With r2SCAN+D3(BJ), we obtain for trigonal WZrS3Se in P3m1 a cell volume (Z = 1) of 124.1 Å³ and a volume per atom of 20.68 Å³.
With LDA, we obtain for orthorhombic germanium(II) sulfide a cell volume V (8 atoms) of 152.8 Å³ and a volume per atom of 19.11 Å³.
With optB86b-vdW, we obtain for tetragonal Sc2Se in I4/mmm a volume of the unit cell of 230.2 Å³ and a number of formula units Z of 4.
With r2SCAN, we obtain for EuSb2O4I in P4/mmm a unit cell volume (Z = 1) of 142.8 Å³.
With PBEsol, we obtain for CoRh3Sb4P4 in P1 a cell volume of 211.7 Å³, a number of atoms in the cell of 12 and a volume per atom of 17.64 Å³.
Calculations on orthorhombic HgTaS2 in Pmc21 with r2SCAN+rVV10 yield a volume of the unit cell (8 atoms) of 171.6 Å³.
With rev-vdW-DF2, we obtain for monoclinic TeAsBr in P21/m a unit cell volume of 176.1 Å³ and a number of atoms in the cell of 6.
With r2SCAN, we obtain for monoclinic Sr3CuAg in C2/m a cell volume of 724.6 Å³, a number of atoms in the cell of 20 and a volume per atom of 36.23 Å³.
With vdW-DF3-opt1, we obtain for PdNiB2 in Pmn21 a unit cell volume (Z = 2) of 73.43 Å³.
With PBEsol, we obtain for half-Heusler ZrPtPb a cell volume V (Z = 4) of 264.9 Å³.
Calculations on monoclinic FrAsBrF3 in C2/m with r2SCAN yield a cell volume V of 592.3 Å³ and a number of formula units Z of 4.
Calculations on orthorhombic Al8Sb3As3Bi2 in Fmm2 with PET-OMAD-S (machine-learned potential) yield a volume of the unit cell (64 atoms) of 1745 Å³.
Calculations on trigonal Mg4GeSiO8 in P3m1 with PBEsol yield a unit cell volume of 150.7 Å³, a number of atoms in the cell of 14 and a volume per atom of 10.77 Å³.
With r2SCAN, we obtain for monoclinic stannic sulfide in P21/c a volume of the unit cell (36 atoms) of 1051 Å³ and a volume per atom of 29.19 Å³.
With PET-OMAD-S (machine-learned potential), we obtain for hexagonal La2SnN2S2 in P-6m2 a cell volume V of 140.8 Å³ and a number of atoms in the cell of 7.
With PET-OMATPES (a learned potential that was trained on r2SCAN), at its own relaxed structure and not DFT's, we obtain for B2 YIr a conventional cell volume (Z = 1) of 39.94 Å³.
With PBEsol, we obtain for cubic MgLu2Al in Fm-3m a unit cell volume (Z = 4) of 359.0 Å³.
Calculations on CaAgSCl in Pnma with r2SCAN+rVV10 yield a cell volume (16 atoms) of 377.1 Å³.
Calculations on trigonal HfSnS4 in P-3m1 with r2SCAN+rVV10 yield a unit cell volume of 136.3 Å³, a number of atoms in the cell of 6 and a volume per atom of 22.72 Å³.
With r2SCAN, we obtain for triclinic La27MgIr17 in P1 a volume of the conventional unit cell of 1220 Å³, a number of formula units Z of 1 and a volume per atom of 27.11 Å³.
Calculations on Hf4GaAlN2 in P-6m2 with r2SCAN+SOC yield a volume of the conventional unit cell of 123.8 Å³ and a number of formula units Z of 1.
Calculations on tetragonal BaNiPdP4 in I-4m2 with PBEsol yield a unit cell volume (Z = 2) of 255.5 Å³.
Calculations on rhombohedral titanous chloride in R-3c with r2SCAN+rVV10 yield a unit cell volume (hexagonal axes, 24 atoms) of 526.1 Å³.
With B3LYP, we obtain for tetragonal germanium(IV) oxide in I4/m a unit-cell volume of 279.8 Å³ and a number of formula units Z of 8.
With PBE, we obtain for Li7N2F in C2/c a volume of the unit cell (40 atoms) of 442.4 Å³.
Calculations on PtZnSi4N4 in P42/mcm with r2SCAN yield a unit-cell volume of 580.0 Å³ and a number of atoms in the cell of 20.
With r2SCAN, we obtain for tetragonal Mn3Ni2Be20Al5 in I-4m2 a unit cell volume (60 atoms) of 553.8 Å³.
Calculations on nitronium nitrate (nitrogen(V) oxide) with r2SCAN+D3(BJ) yield a cell volume (14 atoms) of 158.5 Å³ and a volume per atom of 11.32 Å³.
With r2SCAN, we obtain for SrCuFeF7 in C2/c a volume of the unit cell of 570.8 Å³, a number of atoms in the cell of 40 and a volume per atom of 14.27 Å³.
With PBEsol, we obtain for 2H-silver gallate a unit cell volume (Z = 2) of 95.52 Å³.
Calculations on NbZn2Al in P4/mmm with HSE06 yield a unit cell volume of 60.67 Å³ and a number of atoms in the cell of 4.
With PBE, we obtain for hexagonal CdSiN2 in P-6m2 a conventional cell volume (Z = 1) of 52.24 Å³.